| compound | symmetry | functional | result |
|---|---|---|---|
| Ca2BiPtO6 | P2_1/c | DFT (r2SCAN) | electrons per atom (filled shells, Bi 6s) 1.5; band centre from the Fermi level (filled shells, Bi 6s) -9.04 eV; electrons per atom (filled shells, Bi 6p) 1.2; band centre from the Fermi level (filled shells, Bi 6p) -5.10 eV; electrons per atom (filled shells, Pt 5d) 7.6; band centre from the Fermi level (filled shells, Pt 5d) -4.09 eV |
| CuAlGeSe4 | I-4 | DFT (r2SCAN) | electrons per atom (filled shells, Cu 3d) 9.8; band centre from the valence band top (filled shells, Cu 3d) -1.37 eV; electrons per atom (filled shells, Al 3p) 1.7; electrons per atom (filled shells, Ge 4s) 1.3; band centre from the valence band top (filled shells, Ge 4s) -9.64 eV; electrons per atom (filled shells, Ge 4p) 2.2 |
| Rb3K3Te4Se2 | P-62m | r2SCAN+rVV10 | electrons per atom (filled shells, Rb 4p) 6.0; band centre from the valence band top (filled shells, Rb 4p) -11.07 eV; electrons per atom (filled shells, K 3p) 6.0; band centre from the valence band top (filled shells, K 3p) -13.99 eV; electrons per atom (filled shells, Te 5s) 1.8; band centre from the valence band top (filled shells, Te 5s) -10.16 eV |
| (NH4)2CrO4 | C2/m | r2SCAN+rVV10 | electrons per atom (filled shells, N 2p) 4.2; band centre from the valence band top (filled shells, N 2p) -6.82 eV; electrons per atom (filled shells, H 1s) 0.4; band centre from the valence band top (filled shells, H 1s) -6.87 eV; electrons per atom (filled shells, Cr 3d) 3.9; band centre from the valence band top (filled shells, Cr 3d) -3.22 eV |